DFT-PBEsol gives RuFeCoGa (space group F4̄3m, #216) a volume of 12.2 Å^3/atom.
DFT-PBEsol gives In₆Al₃GaP₂As₈ (space group C2, #5) a volume of 25.4 Å^3/atom.
DFT-PBEsol gives GaAl₂PAs₂ (space group I4̄m2, #119) (biaxial ε∥ = +3.6%, (001) plane) a volume of 22.7 Å^3/atom.
r2SCAN+D3(BJ) predicts that KClF₆ (space group R3̄, #148) (+2.25% [112̄0] uniaxial strain) has a volume of 13.9 Å^3/atom.
DFT-r2SCAN gives Zr₂AuZn₂ (space group P4/mbm, #127) a volume of 18.0 Å^3/atom.
DFT-r2SCAN gives ScIr₂Si₄ (space group Pnma, #62) a volume of 15.0 Å^3/atom.
DFT-r2SCAN gives Cs₂TeO₄ (space group Pnma, #62) a volume of 23.9 Å^3/atom.
DFT-r2SCAN predicts that Mg₂Al₂Te₂Se₃ (space group P3̄m1, #164) has a volume of 26.7 Å^3/atom.